Formula, Symmetry, Method, 400–700 nm absorption cross section per volume of a sphere in water in the small-particle limit [μm²/μm³], 700–1350 nm absorption cross section per volume of a sphere in water in the small-particle limit [μm²/μm³]
Hf3Pt12Al, P4/mmm, r2SCAN meta-GGA, 7.8, 2.1
Ti3Zn, Pm-3n, r2SCAN meta-GGA, 17, 3.5
Y3Mg3RhPd2, P-62m, r2SCAN meta-GGA, 23, 5.2
Mn2CoAl3, P4/mmm, r2SCAN meta-GGA, 17, 5.8
Y6SnP3S2, C2/m, r2SCAN meta-GGA, 13, 11
AgBi2S4, Fd-3m, r2SCAN+rVV10, 5.5, 3.2
YHfSn, P4/nmm, r2SCAN meta-GGA, 17, 6.3
ScZrN, P-6m2, r2SCAN meta-GGA, 19, 6.4
Li2Ba2Cd, Immm, r2SCAN meta-GGA, 39, 7.6
La2ScRh3As4, P-4m2, r2SCAN meta-GGA, 15, 8.0
Y2Rh3Zn, R-3m, r2SCAN meta-GGA, 14, 4.5
Zr4NbNi4P4, I4/m, r2SCAN meta-GGA, 13, 5.3